Calculated properties

With hybrid DFT (HSE06), we obtain for hexagonal SrIn₂N₂ (P6₃/mmc) an optical permittivity ε_opt of 7.79, a refr. index of 2.79, a linear birefringence of 0.128, a sub-bandgap reflectance of 0.223 and an electronic polarizability of 14.6 Å³ per formula unit.
With hybrid DFT (HSE06), we obtain for orthorhombic Ba₃Ti₂O₇ (Fmm2) an optical permittivity ε_opt of 4.49, a refr. index of 2.12, a linear birefringence of 0.040, a sub-bandgap reflectance of 0.129 and an electronic polarizability of 22.2 Å³ per formula unit.